We ran r2SCAN on TiNb2B6 (space group R-3m) and found that its unit cell volume (hexagonal axes, 27 atoms) is 254.1 Å³. When Ca2CuO3 (space group Immm) is calculated with MACE-MPA-0 (machine-learned potential), the unit cell volume is 154.9 Å³ and the number of formula units Z is 2. When rhombohedral NaTaO3 (space group R3c) is calculated with r2SCAN, the unit cell volume (hexagonal axes, 30 atoms) is 354.9 Å³. When orthorhombic NaHSe (space group Ama2) is calculated with r2SCAN, the unit cell volume is 301.9 Å³ and the number of atoms in the cell is 12. When triclinic CHN2Cl2 (space group P-1) is calculated with r²SCAN+D4, the volume of the unit cell is 192.7 Å³ and the number of formula units Z is 2. When LaYMo2N6 (space group Pm) is calculated with r2SCAN, the unit cell volume (10 atoms) is 161.2 Å³. We ran PBEsol on tetragonal KScNb2O6 (space group I-42m) and found that its volume of the unit cell is 239.3 Å³, its number of formula units Z is 2 and its volume per atom is 11.96 Å³. We ran PET-OMat-S (machine-learned potential) on CsCl-type ScRu and found that its conventional cell volume is 33.12 Å³ and its number of atoms in the cell is 2. We ran r²SCAN+rVV10 on tetragonal LaMnB (space group P4/nmm) and found that its volume of the unit cell is 115.9 Å³ and its number of atoms in the cell is 6. We ran r2SCAN on hexagonal HoScRe3Os (space group P63mc) and found that its unit cell volume is 210.7 Å³ and its number of formula units Z is 2. When zinc-blende GaAs (space group F-43m) is calculated with r2SCAN, the volume of the unit cell is 183.1 Å³ and the number of formula units Z is 4. When NbMoPt6Zn4 (space group I4/mmm) is calculated with HSEsol, the cell volume V is 343.4 Å³ and the number of atoms in the cell is 24. When Cd5Zn2Se3Te4 (space group R3m) is calculated with Stillinger-Weber (force field), the volume of the unit cell (hexagonal axes, Z = 3) is 1244 Å³ and the volume per atom is 29.61 Å³. We ran HSE06 on cubic MgCd3Se4 (space group P-43m) and found that its volume of the conventional unit cell is 226.5 Å³, its number of formula units Z is 1 and its volume per atom is 28.31 Å³. When double perovskite Sr2MgWO6 (space group I4/m) is calculated with SevenNet-l3i5 (machine-learned potential), the cell volume is 258.2 Å³ and the number of formula units Z is 2. When Rb2CdSnO4 (space group I-4) is calculated with r2SCAN, the cell volume V (16 atoms) is 310.1 Å³.